Co3Ir (Cmmm) was studied in r2SCAN meta-GGA, where its Fermi-level DOS including spin-orbit effects equals 0.84 per eV per atom and its E_coh (SOC) equals 5.03 eV per atom.
Within r2SCAN meta-GGA, the barium calcium platinum boride Ba2CaPt7B2 (R-3m) is found to have a Fermi-level DOS including spin-orbit effects of 0.18 per eV per atom.